Simulation summary

According to r²SCAN, harmonic, V3Ni2SiO [Fd-3m] has a r2SCAN ratio of the top to the bottom of the first phonon gap (1 if gapless) of 1.04, a ZPVE (r²SCAN) of 52.6 meV/atom, a r2SCAN phonon entropy Sph(298 K) of 149.1 J/(mol K) and a harmonic ρc_v(298 K) from r2SCAN of 3.2 MJ/(m³·K). According to r²SCAN+rVV10, harmonic, monoclinic CaZn2Te3 [Cc] has a r2SCAN ratio of the top to the bottom of the first phonon gap (1 if gapless) of 1.11, a ZPVE (r²SCAN) of 22.6 meV/atom and a r2SCAN phonon entropy Sph(298 K) of 261.6 J/(mol K). At the r²SCAN, harmonic level, orthorhombic MgBe3O4 [Pmn2_1] shows a r2SCAN ratio of the top to the bottom of the first phonon gap (1 if gapless) of 1, a ZPVE (r²SCAN) of 103.6 meV/atom and a r2SCAN phonon entropy Sph(298 K) of 74.4 J/(mol K). At the r²SCAN+rVV10, harmonic level, tetragonal LiY3Te4 [I4/mmm] shows a r2SCAN ratio of the top to the bottom of the first phonon gap (1 if gapless) of 1.08, a ZPVE (r²SCAN) of 22.0 meV/atom and a r2SCAN phonon entropy Sph(298 K) of 333.6 J/(mol K). According to r²SCAN, harmonic, tetragonal Nb2V5MnSiB4 [P4/mcc] has a r2SCAN ratio of the top to the bottom of the first phonon gap (1 if gapless) of 1.21, a ZPVE (r²SCAN) of 69.0 meV/atom and a r2SCAN phonon entropy Sph(298 K) of 212 J/(mol K). According to r²SCAN, harmonic, hexagonal LaPt3Al2 [P6/mmm] has a r2SCAN ratio of the top to the bottom of the first phonon gap (1 if gapless) of 1.33, a ZPVE (r²SCAN) of 30.8 meV/atom and a r2SCAN phonon entropy Sph(298 K) of 220.8 J/(mol K). At the r²SCAN, harmonic level, orthorhombic KTb2CuTe4 [Cmcm] shows a r2SCAN ratio of the top to the bottom of the first phonon gap (1 if gapless) of 1, a ZPVE (r²SCAN) of 18.4 meV/atom and a r2SCAN phonon entropy Sph(298 K) of 368.8 J/(mol K). At the r²SCAN, harmonic level, tetragonal Sr2Sc7Hf2In3C3O2 [P4mm] shows a r2SCAN ratio of the top to the bottom of the first phonon gap (1 if gapless) of 1.05, a ZPVE (r²SCAN) of 44.2 meV/atom and a r2SCAN phonon entropy Sph(298 K) of 528 J/(mol K). At the r²SCAN, harmonic level, tetragonal CaIr2Si2 [I4/mmm] shows a r2SCAN ratio of the top to the bottom of the first phonon gap (1 if gapless) of 1.6, a ZPVE (r²SCAN) of 43.8 meV/atom and a r2SCAN phonon entropy Sph(298 K) of 133.5 J/(mol K). According to r²SCAN, harmonic, hexagonal Zr3TiB8 [P6/mmm] has a r2SCAN ratio of the top to the bottom of the first phonon gap (1 if gapless) of 1.26, a ZPVE (r²SCAN) of 93.2 meV/atom and a r2SCAN phonon entropy Sph(298 K) of 136 J/(mol K). According to r²SCAN, harmonic, MnZr2Se4 [C2/m] has a r2SCAN ratio of the top to the bottom of the first phonon gap (1 if gapless) of 1, a ZPVE (r²SCAN) of 27.7 meV/atom and a r2SCAN phonon entropy Sph(298 K) of 249.9 J/(mol K). According to r²SCAN, harmonic, tetragonal LaAgOTe [P4/nmm] (element: Ag) has a r2SCAN ratio of the top to the bottom of the first phonon gap (1 if gapless) of 1.28, a ZPVE (r²SCAN) of 29.7 meV/atom, a r2SCAN phonon entropy Sph(298 K) of 154.8 J/(mol K), a silver phonon band centre ωav (r2SCAN) of 73 1/cm, a mean force constant of Ag (r2SCAN) of 40 N/m and a square root of the one-axis MSD of silver atoms at 0 K calculated with the r²SCAN functional of 0.0499 Å. According to r²SCAN+rVV10, harmonic, Si2TeS3 [C2] has a r2SCAN ratio of the top to the bottom of the first phonon gap (1 if gapless) of 1.14, a ZPVE (r²SCAN) of 49.9 meV/atom and a r2SCAN phonon entropy Sph(298 K) of 162.0 J/(mol K). At the r²SCAN, harmonic level, orthorhombic TiNi8Ga3 [Immm] shows a r2SCAN ratio of the top to the bottom of the first phonon gap (1 if gapless) of 1, a ZPVE (r²SCAN) of 35.8 meV/atom, a r2SCAN phonon entropy Sph(298 K) of 348 J/(mol K) and a harmonic ρc_v(298 K) from r2SCAN of 3.34 MJ/(m³·K). At the r²SCAN+rVV10, harmonic level, CdGa2GeAs4 [I-42m] shows a r2SCAN ratio of the top to the bottom of the first phonon gap (1 if gapless) of 1, a ZPVE (r²SCAN) of 31.8 meV/atom and a r2SCAN phonon entropy Sph(298 K) of 274.4 J/(mol K). According to r²SCAN, harmonic, Ge2O(BO3)2 [Cm] has a r2SCAN ratio of the top to the bottom of the first phonon gap (1 if gapless) of 1.08, a ZPVE (r²SCAN) of 102.6 meV/atom and a r2SCAN phonon entropy Sph(298 K) of 191 J/(mol K). According to harmonic phonons (r²SCAN, with PBEsol+U's Born charges), tetragonal Ni3CoO4 [I4/mmm] has a r2SCAN ratio of the top to the bottom of the first phonon gap (1 if gapless) of 1, a ZPVE (r²SCAN) of 57.1 meV/atom, a r2SCAN phonon entropy Sph(298 K) of 157.6 J/(mol K) and a harmonic vibrational heat capacity at 298 K calculated with r2SCAN of 164.0 J/(mol K). At the r²SCAN, harmonic level, tetragonal LaNi2Ge2 [I4/mmm] shows a r2SCAN ratio of the top to the bottom of the first phonon gap (1 if gapless) of 1, a ZPVE (r²SCAN) of 27.5 meV/atom and a r2SCAN phonon entropy Sph(298 K) of 185.0 J/(mol K). According to r²SCAN, harmonic, tetragonal Zr2TaSi2 [P4/mbm] has a r2SCAN ratio of the top to the bottom of the first phonon gap (1 if gapless) of 1.36, a ZPVE (r²SCAN) of 44.0 meV/atom and a r2SCAN phonon entropy Sph(298 K) of 128.5 J/(mol K). At the r²SCAN, harmonic level, tetragonal Hg3BeS4 [I-42m] shows a r2SCAN ratio of the top to the bottom of the first phonon gap (1 if gapless) of 1.73, a ZPVE (r²SCAN) of 37.6 meV/atom and a r2SCAN phonon entropy Sph(298 K) of 295.2 J/(mol K). At the r²SCAN+rVV10, harmonic level, tetragonal TaTe4 [P4/ncc] shows a r2SCAN ratio of the top to the bottom of the first phonon gap (1 if gapless) of 1, a ZPVE (r²SCAN) of 21.5 meV/atom and a r2SCAN phonon entropy Sph(298 K) of 210.0 J/(mol K). At the r²SCAN, harmonic level, monoclinic ZnAl2S4 [P2_1] shows a r2SCAN ratio of the top to the bottom of the first phonon gap (1 if gapless) of 1.06, a ZPVE (r²SCAN) of 47.9 meV/atom and a r2SCAN phonon entropy Sph(298 K) of 189.0 J/(mol K). At the r²SCAN, harmonic level, trigonal Ti2VC3 [P-3m1] shows a r2SCAN ratio of the top to the bottom of the first phonon gap (1 if gapless) of 1.16, a ZPVE (r²SCAN) of 82.6 meV/atom and a r2SCAN phonon entropy Sph(298 K) of 78.0 J/(mol K). According to r²SCAN, harmonic, orthorhombic LaSi [Cmcm] has a r2SCAN ratio of the top to the bottom of the first phonon gap (1 if gapless) of 1.34, a ZPVE (r²SCAN) of 30.9 meV/atom and a r2SCAN phonon entropy Sph(298 K) of 68.6 J/(mol K).